Simulation summary

Q: What does r²SCAN give for BaRu(AsO4)2 (P-3, trigonal)?
A: The vibrational entropy (50 K) is 29 J/(mol K), the vibrational entropy (100 K) is 82 J/(mol K), the vibrational entropy (200 K) is 180 J/(mol K), the vibrational entropy (298 K) is 260 J/(mol K), the vibrational entropy (600 K) is 434 J/(mol K) and the vibrational entropy (1000 K) is 578 J/(mol K).

Task: estimate the r²SCAN result for B2 YRh.
Answer: energy above hull 0.0 meV/atom, cohesive energy 5.65 eV/atom, states at Fermi level 0.44 per eV per atom, unenhanced Sommerfeld coefficient 2.06 mJ/(mol K²) and density 7.99 g/cm³